monoclinic C6H16N2O6 (P21, #4) was studied in r2SCAN+rVV10, where its stiffness matrix element C11 equals 25.0 GPa, its stiffness matrix element C12 equals 20.1 GPa, its stiffness matrix element C13 equals 16.4 GPa, its stiffness matrix element C22 equals 36.4 GPa, its stiffness matrix element C23 equals 16.1 GPa and its stiffness matrix element C33 equals 36.5 GPa.

TlFe2S3 (P21/m) was studied in r²SCAN, where its stiffness matrix element C44 equals 12.7 GPa, its stiffness matrix element C55 equals 5.0 GPa, its stiffness matrix element C66 equals 7.1 GPa, its stiffness matrix element C15 equals 6.7 GPa, its stiffness matrix element C25 equals 3.4 GPa and its stiffness matrix element C35 equals 2.2 GPa.

Within r²SCAN, monoclinic Li2PbO3 (C2/c, #15) is found to have a stiffness matrix element C44 of 34.7 GPa, a stiffness matrix element C55 of 35.2 GPa, a stiffness matrix element C66 of 59.6 GPa, a stiffness matrix element C15 of -24.5 GPa, a stiffness matrix element C25 of 27.4 GPa and a stiffness matrix element C35 of 1.7 GPa.

monoclinic Ba3Pt2Au4 (C2/m, #12) was studied in r²SCAN, where its stiffness matrix element C46 equals 4.1 GPa.

Within r²SCAN, hexagonal Ti5ZnGa3 (P63/mcm, #193) is found to have a stiffness matrix element C11 of 249 GPa, a stiffness matrix element C12 of 90.3 GPa, a stiffness matrix element C13 of 48.5 GPa, a stiffness matrix element C33 of 245 GPa and a stiffness matrix element C44 of 67.2 GPa.

Within r²SCAN, monoclinic La2CuPN (P21/m, #11) is found to have a stiffness matrix element C46 of 0.5 GPa.

Within r2SCAN+U, trigonal NiPtIrO6 (P-31c, #163) is found to have a stiffness matrix element C11 of 303 GPa, a stiffness matrix element C12 of 134 GPa, a stiffness matrix element C13 of 106 GPa, a stiffness matrix element C33 of 168 GPa, a stiffness matrix element C44 of 76.6 GPa and a stiffness matrix element C15 of -27.4 GPa.

hexagonal Ba5Re3O15Cl (P63cm, #185) was studied in r²SCAN, where its stiffness matrix element C11 equals 94.5 GPa, its stiffness matrix element C12 equals 41.2 GPa, its stiffness matrix element C13 equals 40.9 GPa, its stiffness matrix element C33 equals 86.3 GPa and its stiffness matrix element C44 equals 21.7 GPa.

rhombohedral CrZr3S8 (R-3m, #166) was studied in r2SCAN+rVV10, where its stiffness matrix element C11 equals 114 GPa, its stiffness matrix element C12 equals 30.5 GPa, its stiffness matrix element C13 equals 19.5 GPa, its stiffness matrix element C33 equals 36.2 GPa, its stiffness matrix element C44 equals 2.0 GPa and its stiffness matrix element C14 equals -0.1 GPa.

Within r2SCAN+rVV10, orthorhombic Ag2SbS3 (Imm2, #44) is found to have a stiffness matrix element C11 of 144 GPa, a stiffness matrix element C12 of 50.1 GPa, a stiffness matrix element C13 of 60.5 GPa, a stiffness matrix element C22 of 65.9 GPa, a stiffness matrix element C23 of 30.3 GPa and a stiffness matrix element C33 of 29.1 GPa.

Within r²SCAN, hexagonal YIrIn (P-62m, #189) is found to have a stiffness matrix element C11 of 171 GPa, a stiffness matrix element C12 of 99.1 GPa, a stiffness matrix element C13 of 98.3 GPa, a stiffness matrix element C33 of 145 GPa and a stiffness matrix element C44 of 49.2 GPa.

Within r2SCAN+rVV10, monoclinic Nb2TeS3 (Pm, #6) is found to have a stiffness matrix element C46 of -2.4 GPa.

orthorhombic Sr2NiPt2 (Immm, #71) was studied in r²SCAN, where its stiffness matrix element C44 equals 24.4 GPa, its stiffness matrix element C55 equals 20.6 GPa and its stiffness matrix element C66 equals 51.4 GPa.

triclinic GaSe2 (P1, #1) was studied in r2SCAN+rVV10, where its stiffness matrix element C45 equals -0.8 GPa, its stiffness matrix element C46 equals -6.5 GPa and its stiffness matrix element C56 equals -7.7 GPa.

triclinic MgNiP2O7 (P-1, #2) was studied in r2SCAN+U, where its stiffness matrix element C24 equals -1.6 GPa, its stiffness matrix element C25 equals 17.8 GPa, its stiffness matrix element C26 equals 12.2 GPa, its stiffness matrix element C34 equals 1.2 GPa, its stiffness matrix element C35 equals 4.8 GPa and its stiffness matrix element C36 equals -8.8 GPa.

orthorhombic TiRuAs (Ima2, #46) was studied in r²SCAN, where its stiffness matrix element C11 equals 268 GPa, its stiffness matrix element C12 equals 148 GPa, its stiffness matrix element C13 equals 150 GPa, its stiffness matrix element C22 equals 297 GPa, its stiffness matrix element C23 equals 156 GPa and its stiffness matrix element C33 equals 344 GPa.

monoclinic Sc3Rh2Ge4 (C2/m, #12) was studied in r²SCAN, where its stiffness matrix element C11 equals 172 GPa, its stiffness matrix element C12 equals 104 GPa, its stiffness matrix element C13 equals 66.2 GPa, its stiffness matrix element C22 equals 193 GPa, its stiffness matrix element C23 equals 77.0 GPa and its stiffness matrix element C33 equals 225 GPa.

Within r²SCAN, monoclinic La8Zn2Sn (C2/m, #12) is found to have a stiffness matrix element C44 of 18.3 GPa, a stiffness matrix element C55 of 12.1 GPa, a stiffness matrix element C66 of 23.5 GPa, a stiffness matrix element C15 of -1.7 GPa, a stiffness matrix element C25 of 1.0 GPa and a stiffness matrix element C35 of -0.7 GPa.

Within r²SCAN, tetragonal TaCrRh6 (P4/mmm, #123) is found to have a stiffness matrix element C11 of 484 GPa, a stiffness matrix element C12 of 104 GPa, a stiffness matrix element C13 of 188 GPa, a stiffness matrix element C33 of 397 GPa, a stiffness matrix element C44 of 188 GPa and a stiffness matrix element C66 of 110 GPa.

monoclinic LiO2 (P21/c, #14) was studied in r²SCAN, where its stiffness matrix element C11 equals 93.1 GPa, its stiffness matrix element C12 equals 32.9 GPa, its stiffness matrix element C13 equals 31.6 GPa, its stiffness matrix element C22 equals 117 GPa, its stiffness matrix element C23 equals 13.7 GPa and its stiffness matrix element C33 equals 30.9 GPa.

monoclinic ZnN2H4Te (P21, #4) was studied in r2SCAN+rVV10 (remark: elastically unstable), where its stiffness matrix element C11 equals 60.8 GPa, its stiffness matrix element C12 equals 8.3 GPa, its stiffness matrix element C13 equals 18.0 GPa, its stiffness matrix element C22 equals 52.3 GPa, its stiffness matrix element C23 equals 7.4 GPa and its stiffness matrix element C33 equals 33.9 GPa.

perovskite MnSnO3 (Pnma, #62) was studied in r2SCAN+U, where its stiffness matrix element C11 equals 337 GPa, its stiffness matrix element C12 equals 120 GPa, its stiffness matrix element C13 equals 136 GPa, its stiffness matrix element C22 equals 288 GPa, its stiffness matrix element C23 equals 113 GPa and its stiffness matrix element C33 equals 284 GPa.

Y2Cu4GaSi3 (P-4m2) was studied in r²SCAN, where its stiffness matrix element C11 equals 208 GPa, its stiffness matrix element C12 equals 44.6 GPa, its stiffness matrix element C13 equals 100 GPa, its stiffness matrix element C33 equals 170 GPa, its stiffness matrix element C44 equals 78.1 GPa and its stiffness matrix element C66 equals 66.7 GPa.

Within r²SCAN, monoclinic La3NiC4 (C2/m, #12) is found to have a stiffness matrix element C11 of 223 GPa, a stiffness matrix element C12 of 48.7 GPa, a stiffness matrix element C13 of 69.3 GPa, a stiffness matrix element C22 of 140 GPa, a stiffness matrix element C23 of 64.8 GPa and a stiffness matrix element C33 of 113 GPa.

Within r²SCAN, tetragonal Hf3Ru4Zn (P4/mmm, #123) is found to have a stiffness matrix element C11 of 374 GPa, a stiffness matrix element C12 of 127 GPa, a stiffness matrix element C13 of 120 GPa, a stiffness matrix element C33 of 382 GPa, a stiffness matrix element C44 of 81.1 GPa and a stiffness matrix element C66 of 99.2 GPa.

hexagonal Nb2Cr3Si (P63/mmc, #194) was studied in r²SCAN, where its stiffness matrix element C11 equals 412 GPa, its stiffness matrix element C12 equals 166 GPa, its stiffness matrix element C13 equals 141 GPa, its stiffness matrix element C33 equals 435 GPa and its stiffness matrix element C44 equals 123 GPa.

Within r2SCAN+rVV10, monoclinic Sr5N2S2 (C2/m, #12) is found to have a stiffness matrix element C11 of 91.8 GPa, a stiffness matrix element C12 of 41.4 GPa, a stiffness matrix element C13 of 30.7 GPa, a stiffness matrix element C22 of 94.0 GPa, a stiffness matrix element C23 of 50.2 GPa and a stiffness matrix element C33 of 70.9 GPa.

Within r²SCAN, monoclinic SrSc2O4 (C2/c, #15) is found to have a stiffness matrix element C11 of 267 GPa, a stiffness matrix element C12 of 108 GPa, a stiffness matrix element C13 of 77.0 GPa, a stiffness matrix element C22 of 217 GPa, a stiffness matrix element C23 of 63.9 GPa and a stiffness matrix element C33 of 242 GPa.

orthorhombic CaPdZn2Ge (Imm2, #44) was studied in r²SCAN, where its stiffness matrix element C11 equals 115 GPa, its stiffness matrix element C12 equals 42.8 GPa, its stiffness matrix element C13 equals 71.0 GPa, its stiffness matrix element C22 equals 105 GPa, its stiffness matrix element C23 equals 79.2 GPa and its stiffness matrix element C33 equals 115 GPa.

Within r2SCAN+rVV10, monoclinic Na2Zn2(C2O4)3·2H2O (P21/c, #14) is found to have a stiffness matrix element C11 of 106 GPa, a stiffness matrix element C12 of 38.7 GPa, a stiffness matrix element C13 of 20.0 GPa, a stiffness matrix element C22 of 70.8 GPa, a stiffness matrix element C23 of 24.8 GPa and a stiffness matrix element C33 of 31.7 GPa.

Within r²SCAN, monoclinic Bi4Ti3O12 (C2/m, #12) is found to have a stiffness matrix element C46 of -24.3 GPa.

Within r²SCAN, tetragonal Sr2Au4ZnGa3 (P-4m2, #115) is found to have a stiffness matrix element C11 of 117 GPa, a stiffness matrix element C12 of 39.7 GPa, a stiffness matrix element C13 of 73.0 GPa, a stiffness matrix element C33 of 98.0 GPa, a stiffness matrix element C44 of 25.4 GPa and a stiffness matrix element C66 of 11.8 GPa.